Computed values

| Crystal | Symmetry | Functional | Result |
|---|---|---|---|
| Mg₂CaSbN | P4/mmm | DFT (r2SCAN) | V_zz at the N nucleus -4.24 ×10²¹ V/m²; N quadrupolar asymmetry parameter η_Q 0.00; magnitude of C_Q(N) 2.10 MHz; N NQR frequency ν_NQR (highest line) 1.57 MHz |
| ZrInCuTe₂S | Cmcm | DFT (r2SCAN) | V_zz at the Te nucleus 11.9 ×10²¹ V/m²; Te quadrupolar asymmetry parameter η_Q 0.25; V_zz at the S nucleus 3.12 ×10²¹ V/m²; S quadrupolar asymmetry parameter η_Q 0.38; magnitude of C_Q(S) 5.24 MHz; S NQR frequency ν_NQR (highest line) 2.68 MHz |
| InAgRb₂Cl₆ double perovskite | Fm3̄m | r2SCAN+rVV10 | V_zz at the Rb nucleus 0.00 ×10²¹ V/m²; V_zz at the Ag nucleus 0.00 ×10²¹ V/m²; V_zz at the In nucleus 0.00 ×10²¹ V/m²; V_zz at the Cl nucleus 13.5 ×10²¹ V/m²; Cl quadrupolar asymmetry parameter η_Q 0.00; magnitude of C_Q(Cl) 26.6 MHz |
| Sc₃N₂S | P3̄m1 | DFT (r2SCAN) | V_zz at the N nucleus 0.17 ×10²¹ V/m²; N quadrupolar asymmetry parameter η_Q 0.00; magnitude of C_Q(N) 0.085 MHz; N NQR frequency ν_NQR (highest line) 0.064 MHz; V_zz at the S nucleus 3.10 ×10²¹ V/m²; S quadrupolar asymmetry parameter η_Q 0.00 |